We ran r2SCAN+rVV10 on BaPbSn (space group P2_1/m) and found that its unit cell volume is 216.9 Å³ and its number of formula units Z is 2.
We ran r2SCAN on Fe3Pd2 (space group I4/mmm) and found that its unit cell volume (10 atoms) is 132.9 Å³ and its volume per atom is 13.29 Å³.
We ran PBEsol on CaCo2P2 (space group I4/mmm) and found that its unit cell volume (10 atoms) is 136.0 Å³.
We ran LDA on Ta2Si2CGe3 (space group Cmm2) (remark: doubtful: the cell's symmetry or starting geometry may have kept it from a lower structure) and found that its unit cell volume (Z = 4) is 501.5 Å³.
When Mg5HgTe6 (space group P3m1) is calculated with LDA (remark: doubtful), the unit cell volume (12 atoms) is 388.4 Å³ and the volume per atom is 32.37 Å³.
We ran r2SCAN+rVV10 on Ca2BeAsP (space group C2/m) and found that its unit cell volume is 415.4 Å³, its number of atoms in the cell is 20 and its volume per atom is 20.77 Å³.
When TaMo3Au2 (space group Amm2) is calculated with PET-OMAD-S (machine-learned potential), the unit cell volume is 192.9 Å³ and the number of atoms in the cell is 12.
We ran r2SCAN on CoIn3 (space group P4_2/mnm) and found that its unit cell volume is 327.8 Å³ and its number of formula units Z is 4.
We ran r2SCAN on Sc6O (space group P-31m) and found that its unit cell volume is 146.3 Å³, its number of atoms in the cell is 7 and its volume per atom is 20.90 Å³.
When Ba3SrY8Cu4O20 (space group Pm) is calculated with r2SCAN, the unit cell volume is 488.5 Å³ and the number of formula units Z is 1.
We ran MACE-MPA-0 (a learned potential that was trained on PBE), at its own relaxed structure and not DFT's on PrNi (space group Cmcm) and found that its unit cell volume (Z = 4) is 179.9 Å³ and its volume per atom is 22.49 Å³.
We ran PET-OMAD-S (machine-learned potential) on Sc2AgSi2 (space group P4/mbm) and found that its unit cell volume (Z = 2) is 172.2 Å³.